First-principles data

r2SCAN shifted to the HSE06 gap with spin–orbit coupling predicts that rhombohedral LiCa2NpO6 (space group R3) has a refractive index at long wavelengths of 2.01, an electronic permittivity of 4.04, a refractive index at 589 nm of 2.08, a birefringence at long wavelengths of 0.040, a birefringence at 589 nm of 0.047 and a Abbe number of 17.
r2SCAN+rVV10 shifted to the HSE06 gap predicts that orthorhombic BaNdAgS3 (space group Cmcm) has a refractive index at long wavelengths of 2.44, an electronic permittivity of 5.94, a refractive index at 589 nm of 2.58, a birefringence at long wavelengths of 0.068, a birefringence at 589 nm of 0.084 and an onset of direct absorption at 1 per μm of 2.88 eV.